crystal  space group  method  theoretical G0W0+SOC direct band gap [eV]  theoretical G0W0+SOC direct–fundamental gap difference [eV]
CaPbCl4  P4/mmm  G0W0 from r²SCAN (with r²SCAN's spin-orbit coupling added)  5.63  0.80
Li2IrTlH6  R-3  G0W0 from r²SCAN (with r²SCAN's spin-orbit coupling added)  3.68  0.22
Na2LiAuTe2  No. 15  G0W0 from r²SCAN (with r²SCAN's spin-orbit coupling added)  3.38  0.23
Ta2NbN3S3  Pmmn  G0W0 from r²SCAN (with r²SCAN's spin-orbit coupling added)  1.34  0.00
LiInS2  Cmmm  G0W0 from r²SCAN (with r²SCAN's spin-orbit coupling added)  3.57  0.00
RbAuTe  No. 51  G0W0 from r²SCAN (with r²SCAN's spin-orbit coupling added)  1.98  0.15
TlPbBiF6  No. 143  G0W0 from r²SCAN (with r²SCAN's spin-orbit coupling added)  5.91  0.00
RbGa3  I-4m2  G0W0 from r²SCAN (with r²SCAN's spin-orbit coupling added)  0.73  0.19
K2ZrTeO6  No. 225  G0W0 from r²SCAN (with r²SCAN's spin-orbit coupling added)  4.91  0.05
Li3PH2  No. 99  G0W0 from r²SCAN (without spin-orbit coupling, for such light atoms)  3.97  1.01
Li4CdP2  No. 160  G0W0 from r²SCAN (with r²SCAN's spin-orbit coupling added)  2.02  0.00
ilmenite sodium bismuthate  No. 148  G0W0 from r²SCAN (with r²SCAN's spin-orbit coupling added)  3.21  0.15